Computed values

AuHf3SnZr3 (R3, #146)
functional: N12
conventional cell volume (hexagonal axes, Z = 3): 495.6 Å³

BKMgO3 (P213, #198)
functional: r²SCANh
volume of the conventional unit cell: 314.4 Å³
number of atoms in the cell: 24
volume per atom: 13.10 Å³

S3Se2Zn5 (Cm, #8)
functional: DFT (PBE)
unit-cell volume (20 atoms): 429.9 Å³

CuH4Pb (P4/mmm, #123)
functional: DFT (PBE)
volume of the unit cell: 60.57 Å³
number of atoms in the cell: 6

Pt9Ag5Au (Cm)
functional: EAM (force field)
volume of the unit cell (Z = 2): 461.6 Å³
volume per atom: 15.39 Å³

AlGa3P4 (P-43m)
functional: DFT (LDA)
volume of the conventional unit cell: 158.3 Å³
number of formula units Z: 1
volume per atom: 19.79 Å³

Au2Ga2S3Se (C2, #5)
functional: DFT (LDA)
unit cell volume: 331.1 Å³
number of formula units Z: 2

F4FeNi (Cmmm, #65)
functional: SevenNet-0 (machine-learned potential)
unit-cell volume: 145.8 Å³
number of atoms in the cell: 12